Computed values

cubic NpCdRb2O6 (Fm-3m) by DFT-r2SCAN -> CIELAB lightness L* 49, a* (CIELAB colour) 1, CIE 1976 b* coordinate -16, C* value in CIELAB color space 16
monoclinic Sc6NiSe5 (C2/m) by DFT-r2SCAN -> CIELAB lightness L* 59, a* (CIELAB colour) 2, CIE 1976 b* coordinate -5, C* value in CIELAB color space 5
tetragonal GaAgPd5 (P4/mmm) by DFT-r2SCAN -> CIELAB lightness L* 81, a* (CIELAB colour) 0.00, CIE 1976 b* coordinate 4, C* value in CIELAB color space 4
hexagonal Al3RuSc3Si2 (P-62m) by DFT-r2SCAN -> CIELAB lightness L* 74, a* (CIELAB colour) 6, CIE 1976 b* coordinate -7, C* value in CIELAB color space 9
hexagonal InPd5Sc3 (P63/mcm) by DFT-r2SCAN -> CIELAB lightness L* 73, a* (CIELAB colour) 7, CIE 1976 b* coordinate 3, C* value in CIELAB color space 7
Sc3Mg3Ag2 (Pmmm) by DFT-r2SCAN -> CIELAB lightness L* 77, a* (CIELAB colour) 1, CIE 1976 b* coordinate 4, C* value in CIELAB color space 4
YScPt2 (P21/m) by DFT-r2SCAN -> CIELAB lightness L* 80, a* (CIELAB colour) -2, CIE 1976 b* coordinate 13, C* value in CIELAB color space 13
orthorhombic SnInIrCa (Cmc21) by DFT-r2SCAN -> CIELAB lightness L* 73, a* (CIELAB colour) 2, CIE 1976 b* coordinate 1, C* value in CIELAB color space 3
cubic Au7Mg (Fm-3m) by DFT-r2SCAN -> CIELAB lightness L* 84, a* (CIELAB colour) 17, CIE 1976 b* coordinate 19, C* value in CIELAB color space 25
tetragonal IrRuCaSi2 (I-4m2) by DFT-r2SCAN -> CIELAB lightness L* 75, a* (CIELAB colour) -3, CIE 1976 b* coordinate 10, C* value in CIELAB color space 11
monoclinic Ag2CuSr2 (C2/m) by DFT-r2SCAN -> CIELAB lightness L* 81, a* (CIELAB colour) -1, CIE 1976 b* coordinate 2, C* value in CIELAB color space 2
Mg4Pd2GeSi (P-6m2) by DFT-r2SCAN -> CIELAB lightness L* 79, a* (CIELAB colour) -2, CIE 1976 b* coordinate 4, C* value in CIELAB color space 5
Zr4RhCu (I422) by DFT-r2SCAN -> CIELAB lightness L* 81, a* (CIELAB colour) 2, CIE 1976 b* coordinate 4, C* value in CIELAB color space 4
monoclinic Pt4NbZr (C2/m) by DFT-r2SCAN -> CIELAB lightness L* 75, a* (CIELAB colour) -1, CIE 1976 b* coordinate -4, C* value in CIELAB color space 4
trigonal GaNi3Mn2 (P-3m1) by DFT-r2SCAN -> CIELAB lightness L* 73, a* (CIELAB colour) 0.00, CIE 1976 b* coordinate 6, C* value in CIELAB color space 6
tetragonal Au2La3 (P4/mbm) by DFT-r2SCAN -> CIELAB lightness L* 85, a* (CIELAB colour) -2, CIE 1976 b* coordinate 5, C* value in CIELAB color space 5
tetragonal AlCrRu2 (P4/mmm) by DFT-r2SCAN -> CIELAB lightness L* 83, a* (CIELAB colour) 1, CIE 1976 b* coordinate 5, C* value in CIELAB color space 5
monoclinic AlCuSr (C2/m) by DFT-r2SCAN -> CIELAB lightness L* 81, a* (CIELAB colour) 2, CIE 1976 b* coordinate 6, C* value in CIELAB color space 6
orthorhombic ordered Sr1.5Ca1.5Ag2 (Amm2) by DFT-r2SCAN -> CIELAB lightness L* 85, a* (CIELAB colour) 2, CIE 1976 b* coordinate 3, C* value in CIELAB color space 3
tetragonal Al2Ni9Nb (P4/mmm) by DFT-r2SCAN -> CIELAB lightness L* 83, a* (CIELAB colour) 1, CIE 1976 b* coordinate 2, C* value in CIELAB color space 3
trigonal In2TiHf3C2 (P3m1) by DFT-r2SCAN -> CIELAB lightness L* 76, a* (CIELAB colour) -2, CIE 1976 b* coordinate 3, C* value in CIELAB color space 4
orthorhombic RuHf3N (Cmcm) by DFT-r2SCAN -> CIELAB lightness L* 75, a* (CIELAB colour) 0.00, CIE 1976 b* coordinate 2, C* value in CIELAB color space 2
tetragonal NiCaPN (P4/nmm) by DFT-r2SCAN -> CIELAB lightness L* 54, a* (CIELAB colour) -8, CIE 1976 b* coordinate -7, C* value in CIELAB color space 10
NiIr3Zn4 (I4/mmm) by DFT-r2SCAN -> CIELAB lightness L* 77, a* (CIELAB colour) 0.00, CIE 1976 b* coordinate 2, C* value in CIELAB color space 2
tetragonal In2AuY (I4/mmm) by DFT-r2SCAN -> CIELAB lightness L* 87, a* (CIELAB colour) 1, CIE 1976 b* coordinate 5, C* value in CIELAB color space 5
tetragonal Au3AgBa2Ge4 (P-4m2) by DFT-r2SCAN -> CIELAB lightness L* 74, a* (CIELAB colour) 7, CIE 1976 b* coordinate 5, C* value in CIELAB color space 9
monoclinic Zn3Pt2Mg2 (C2/m) by DFT-r2SCAN -> CIELAB lightness L* 79, a* (CIELAB colour) 0.00, CIE 1976 b* coordinate 0.00, C* value in CIELAB color space 1
tetragonal Ru2LaSb2 (I4/mmm) by DFT-r2SCAN -> CIELAB lightness L* 73, a* (CIELAB colour) -1, CIE 1976 b* coordinate 7, C* value in CIELAB color space 7
monoclinic RhWNb4 (P2/m) by DFT-r2SCAN -> CIELAB lightness L* 84, a* (CIELAB colour) 1, CIE 1976 b* coordinate 6, C* value in CIELAB color space 6
InBi4 (C2/m) by r2SCAN+rVV10 -> CIELAB lightness L* 91, a* (CIELAB colour) 0.00, CIE 1976 b* coordinate 1, C* value in CIELAB color space 1
hexagonal PtYbP (P-6m2) by DFT-r2SCAN -> CIELAB lightness L* 76, a* (CIELAB colour) -2
PdAuTe4 (C2/m) by r2SCAN+rVV10 -> CIELAB lightness L* 91, a* (CIELAB colour) -1, CIE 1976 b* coordinate 5, C* value in CIELAB color space 5